Calculated properties

When tetragonal HfRhIrIn (space group I-4m2, no. 119) is calculated with r2SCAN, the ε′(633 nm) is 9.0 and the ε_2 at 633 nm is 20.
We ran r2SCAN on hexagonal YGa2 (space group P6/mmm, no. 191) and found that its C11 is 197 GPa, its C12 is 59.5 GPa, its C13 is 30.5 GPa, its C33 is 129 GPa and its C44 is 58.4 GPa.
When monoclinic KAcSnS4 (space group P21/m, no. 11) is calculated with r2SCAN+rVV10 shifted to the HSE06 gap, the refractive index n (λ → ∞) is 2.18, the high-frequency relative permittivity is 4.74, the optical constant n at 589 nm is 2.27, the optical anisotropy Δn in the long-wavelength limit is 0.080, the optical birefringence at 589 nm is 0.095 and the Abbe number (ν_d) is 17.
We ran HSE06 + SOC on holes in triclinic BaMgZn2F8 (space group P-1, no. 2) and found that its Seebeck coefficient α for a doping density of 1e+18/cm³ at 600 K is 814 μV/K, its Seebeck coefficient α for a doping density of 1e+19/cm³ at 600 K is 615 μV/K, its Seebeck coefficient α for a doping density of 1e+20/cm³ at 600 K is 418 μV/K and its Seebeck coefficient α for a doping density of 1e+21/cm³ at 600 K is 224 μV/K.
We ran r2SCAN on tetragonal Ho4Co3Ga16 (space group P4/mmm, no. 123) and found that its product of resistivity and electron mean free path along the least favourable axis is 97.4 ×10⁻¹⁶ Ω m².
We ran r2SCAN on antiperovskite Sc3InC (space group Pm-3m) and found that its modulus of rigidity (G) is 89.2 GPa, its tensile modulus is 208 GPa, its transverse contraction ratio is 0.17, its density ρ is 4.64 g/cm3, its bulk modulus B is 104 GPa and its Ranganathan–Ostoja-Starzewski anisotropy index is 0.00.
We ran r2SCAN on orthorhombic Ta2PtPd (space group Cmmm, no. 65) ((001) biaxial strain, ε = +1.5%) and found that its V/N is 16.4 Å3/atom.
When the Fe_Ga-Va_Ga associate in GaN is calculated with HSE06, the net spin magnetic moment m_s at defect charge -3 is 5 μ_B.
We ran r2SCAN+U on Tb2Cu(SO4)2(OH)4 (space group P21/c) and found that its μ_net without 4f moments is 0.00 μB per formula unit.
We ran HSEsol on the rhombohedral In2Ga3AsSb4 (11-20) surface (space group R3m, no. 160) (6.6 Å thick film) and found that its surface EA is 4.41 eV.
When triclinic BaCaCo2Fe2O7 (space group P1, no. 1) is calculated with r2SCAN+U, the C24 is 1.0 GPa, the C25 is -0.6 GPa, the C26 is 1.5 GPa, the C34 is 0.2 GPa, the C35 is -0.1 GPa and the C36 is 1.2 GPa.
We ran DSH on monoclinic Cs4AuI2Cl (space group P2/m, no. 10) and found that its computed band-gap energy is 5.07 eV.